Computed values

DFT (PBEsol) gives Rb3KI4 (space group Cmmm) a lowest optical phonon at the zone centre (negative if imaginary) of 24.28 cm⁻¹, a mean electronic relative permittivity of 2.888 and a long-wavelength refractive index (mean over directions) of 1.700.

r2SCAN meta-GGA predicts that HfV8Mo2W (space group P3m1) (at 10 GPa) has a lattice constant a of 4.941 Å, a lattice constant c of 7.946 Å, a density of 9.507 g/cm³, a mean distance to the nearest neighbour of 2.569 Å, a shortest distance from V to its first shell of neighbours of 2.419 Å and a longest distance from V to its first shell of neighbours of 2.907 Å.

r²SCAN+rVV10 gives Ti3IrSe8 (space group R-3m) a mean Bader basin volume (Ti) of 9.4 Å³, a mean Bader basin volume (Ir) of 17.0 Å³ and a mean Bader basin volume (Se) of 27.4 Å³.

r²SCAN+rVV10 shifted to the HSE06 gap gives LiH6I (space group Immm) a refractive index at long wavelengths of 1.57, an electronic permittivity of 2.47, a refractive index at 589 nm of 1.60, a birefringence at long wavelengths of 0.149, a birefringence at 589 nm of 0.160 and a Abbe number of 29.

r²SCAN + spin-orbit coupling gives Ca2N2F (space group C2/c) (remark: The undoped crystal's own electrons and holes change the coefficient by 10 μV/K or more up to 10²¹ per cm³ at 300 K, up to 10²¹ at 600 K and up to 10²¹ at 900 K, and the second set's often at heavier doping and lower temperature too. Those values, of which some even have their sign reversed, hang on the overlap, and on giving electrons and holes the same relaxation time. r2SCAN can close a real gap. HSE06 gives these bands no gap) a undoped Seebeck coefficient (300 K) of -1 μV/K, a undoped Seebeck coefficient (600 K) of -2 μV/K and a undoped Seebeck coefficient (900 K) of -3 μV/K.

r²SCAN+rVV10 predicts that NbVSe2 (space group P6_3/mmc) has a density of 7.14 g/cm³, an energy above competing phases of 188 meV/atom, a cohesive energy of 5.08 eV/atom and a states at Fermi level of 0.53 per eV per atom.

r²SCAN+U predicts that CaFe2Ti2(PO4)6 (space group R3) has an other spins edge below the valence band top of 0.12 eV and an other spins edge above the conduction band bottom of 1.75 eV.

r²SCAN+rVV10 predicts that La4SnSbO (space group Cmcm) has an electrons per atom (filled shells, La 5d) of 1.9, a band centre from the Fermi level (filled shells, La 5d) of -2.05 eV, an electrons per atom (filled shells, La 4f) of 0.2, a band centre from the Fermi level (filled shells, La 4f) of -2.09 eV, an electrons per atom (filled shells, Sn 5s) of 1.3 and a band centre from the Fermi level (filled shells, Sn 5s) of -6.95 eV.